First-principles data

thallium calcium sulfide (Tl2CaS4) [R-3m, #166]
functional: the study of doping limits (r2SCAN+rVV10, against HSE06's band edges)
p-type doping limit relative to the valence band maximum: 1.16 eV